Simulation summary

We ran r²SCAN on Ru5TaY2Si2 (space group P4/mbm) and found that its E above hull is 0.0 meV atom⁻¹, its energy of cohesion is 6.43 eV/atom, its D(E_F) is 0.30 per eV per atom, its band-structure Sommerfeld coefficient γ_band is 7.1 mJ/(mol K²), its density is 9.47 g cm⁻³ and its formation energy with SOC is -0.730 eV/atom.
We ran r²SCAN+rVV10 on CoGd4I5 (space group P-1) and found that its E above hull is 0.0 meV atom⁻¹, its energy of cohesion is 4.15 eV/atom, its D(E_F) is 0.13 per eV per atom, its band-structure Sommerfeld coefficient γ_band is 3.2 mJ/(mol K²), its density is 6.52 g cm⁻³ and its formation energy with SOC is -1.197 eV/atom.
When Pd2GdGe2 (space group I4/mmm) is calculated with r²SCAN, the E above hull is 0.0 meV atom⁻¹, the energy of cohesion is 4.82 eV/atom, the D(E_F) is 0.47 per eV per atom, the band-structure Sommerfeld coefficient γ_band is 5.60 mJ/(mol K²) and the density is 9.31 g cm⁻³.
When BiY5 (space group Cmmm) is calculated with r²SCAN, the E above hull is 130 meV atom⁻¹, the energy of cohesion is 4.07 eV/atom, the D(E_F) is 0.84 per eV per atom, the band-structure Sommerfeld coefficient γ_band is 11.82 mJ/(mol K²), the density is 5.82 g cm⁻³ and the formation energy with SOC is -0.236 eV/atom.
When Sn4Ir4La3 (space group I-43m) is calculated with r²SCAN, the E above hull is 137 meV atom⁻¹, the energy of cohesion is 5.50 eV/atom, the D(E_F) is 0.16 per eV per atom, the band-structure Sommerfeld coefficient γ_band is 4.3 mJ/(mol K²), the density is 10.49 g cm⁻³ and the formation energy with SOC is -0.643 eV/atom.
When MnIrZn2 (space group P4/mmm) is calculated with r²SCAN, the E above hull is 33 meV atom⁻¹, the energy of cohesion is 3.61 eV/atom, the D(E_F) is 0.43 per eV per atom, the band-structure Sommerfeld coefficient γ_band is 4.04 mJ/(mol K²), the density is 11.38 g cm⁻³ and the formation energy with SOC is -0.275 eV/atom.
We ran r²SCAN on Cu4SrAs3 (space group P4/mmm) and found that its E above hull is 14 meV atom⁻¹, its energy of cohesion is 3.62 eV/atom, its D(E_F) is 0.31 per eV per atom, its band-structure Sommerfeld coefficient γ_band is 5.84 mJ/(mol K²) and its density is 6.80 g cm⁻³.
We ran r²SCAN on Ag3Zn (space group P4/mmm) and found that its E above hull is 11 meV atom⁻¹, its energy of cohesion is 2.54 eV/atom, its D(E_F) is 0.27 per eV per atom, its band-structure Sommerfeld coefficient γ_band is 2.52 mJ/(mol K²) and its density is 9.84 g cm⁻³.